First-principles data

[PET-OMat-S (machine-learned potential)] HfZrSi4N6 (P3m1): conventional cell volume = 127.7 Å³, number of atoms in the cell = 12
[r2SCAN+rVV10] Ba4ZnBi4 (P4_2/nmc, tetragonal): unit cell volume (Z = 2) = 735.5 Å³